C10H9CuN2O8 [No. 2] was studied in r2SCAN+rVV10 shifted to the HSE06 gap, where its calculated onset energy in excess of the band gap Eg equals 0.69 eV, its direct absorption edge (α = 10 μm⁻¹) equals 3.00 eV, its absorption coefficient at 589 nm from direct transitions equals 0.00 per μm and its ideal solar cell efficiency for a 0.5 μm thick absorber with direct absorption only equals 8.1 %.

Within r2SCAN shifted to the HSE06 gap, SrAsH [No. 160] is found to have a calculated onset energy in excess of the band gap Eg of 1.10 eV, a direct absorption edge (α = 10 μm⁻¹) of 2.61 eV, an absorption coefficient at 589 nm from direct transitions of 0.00 per μm and an ideal solar cell efficiency for a 0.5 μm thick absorber with direct absorption only of 6.4 %.

Na3Sc2UTe6 [C2/m] was studied in r2SCAN+rVV10 shifted to the HSE06 gap, where its calculated onset energy in excess of the band gap Eg equals 0.05 eV, its direct absorption edge (α = 10 μm⁻¹) equals 1.42 eV, its absorption coefficient at 589 nm from direct transitions equals 2.7 per μm and its ideal solar cell efficiency for a 0.5 μm thick absorber with direct absorption only equals 27.8 %.

Within r2SCAN shifted to the HSE06 gap, CuMgScSe3 [No. 11] is found to have a calculated onset energy in excess of the band gap Eg of 0.89 eV, a direct absorption edge (α = 10 μm⁻¹) of 2.80 eV, an absorption coefficient at 589 nm from direct transitions of 0.61 per μm and an ideal solar cell efficiency for a 0.5 μm thick absorber with direct absorption only of 11.7 %.

PbSnAt4 [P2/m] was studied in r2SCAN shifted to the HSE06 gap+SOC, where its calculated onset energy in excess of the band gap Eg equals 0.10 eV, its direct absorption edge (α = 10 μm⁻¹) equals 1.67 eV, its absorption coefficient at 589 nm from direct transitions equals 22 per μm and its ideal solar cell efficiency for a 0.5 μm thick absorber with direct absorption only equals 25.1 %.

Within r2SCAN+U shifted to the HSE06 gap, CuMgMn3O8 [Cm] is found to have a calculated onset energy in excess of the band gap Eg of 0.36 eV, a direct absorption edge (α = 10 μm⁻¹) of 4.11 eV, an absorption coefficient at 589 nm from direct transitions of 0.00 per μm and an ideal solar cell efficiency for a 0.5 μm thick absorber with direct absorption only of 6.5 %.

Within r2SCAN+rVV10 shifted to the HSE06 gap, TlPbBiS3 [No. 11] is found to have a calculated onset energy in excess of the band gap Eg of 0.21 eV, a direct absorption edge (α = 10 μm⁻¹) of 2.08 eV, an absorption coefficient at 589 nm from direct transitions of 10 per μm and an ideal solar cell efficiency for a 0.5 μm thick absorber with direct absorption only of 26.5 %.

C12H10O2PbS2 [No. 14] was studied in r2SCAN+rVV10 shifted to the HSE06 gap, where its calculated onset energy in excess of the band gap Eg equals 0.48 eV, its direct absorption edge (α = 10 μm⁻¹) equals 3.38 eV, its absorption coefficient at 589 nm from direct transitions equals 0.00 per μm and its ideal solar cell efficiency for a 0.5 μm thick absorber with direct absorption only equals 11.6 %.

RbK2OBr [P4/mmm] was studied in r2SCAN+rVV10 shifted to the HSE06 gap, where its calculated onset energy in excess of the band gap Eg equals 0.16 eV, its direct absorption edge (α = 10 μm⁻¹) equals 5.26 eV, its absorption coefficient at 589 nm from direct transitions equals 1.7 per μm and its ideal solar cell efficiency for a 0.5 μm thick absorber with direct absorption only equals 20.2 %.

BiUSe4 [No. 12] was studied in r2SCAN+rVV10 shifted to the HSE06 gap, where its calculated onset energy in excess of the band gap Eg equals 0.15 eV, its direct absorption edge (α = 10 μm⁻¹) equals 2.43 eV, its absorption coefficient at 589 nm from direct transitions equals 5.6 per μm and its ideal solar cell efficiency for a 0.5 μm thick absorber with direct absorption only equals 24.1 %.

WMoTe4 [P-6m2] was studied in r2SCAN shifted to the HSE06 gap+SOC, where its calculated onset energy in excess of the band gap Eg equals 0.26 eV, its direct absorption edge (α = 10 μm⁻¹) equals 1.66 eV, its absorption coefficient at 589 nm from direct transitions equals 29 per μm and its ideal solar cell efficiency for a 0.5 μm thick absorber with direct absorption only equals 24.2 %.

C15H17N5O [P-1] was studied in r2SCAN+rVV10 shifted to the HSE06 gap, where its calculated onset energy in excess of the band gap Eg equals 0.05 eV, its direct absorption edge (α = 10 μm⁻¹) equals 3.01 eV, its absorption coefficient at 589 nm from direct transitions equals 0.00 per μm and its ideal solar cell efficiency for a 0.5 μm thick absorber with direct absorption only equals 3.5 %.

Within r2SCAN shifted to the HSE06 gap, OsOF3 [No. 19] is found to have a calculated onset energy in excess of the band gap Eg of 0.05 eV, a direct absorption edge (α = 10 μm⁻¹) of 2.36 eV, an absorption coefficient at 589 nm from direct transitions of 0.00 per μm and an ideal solar cell efficiency for a 0.5 μm thick absorber with direct absorption only of 18.3 %.

CeBr2Cl2 [No. 13] was studied in r2SCAN+rVV10 shifted to the HSE06 gap, where its calculated onset energy in excess of the band gap Eg equals 0.07 eV, its direct absorption edge (α = 10 μm⁻¹) equals 2.37 eV, its absorption coefficient at 589 nm from direct transitions equals 0.00 per μm and its ideal solar cell efficiency for a 0.5 μm thick absorber with direct absorption only equals 17.2 %.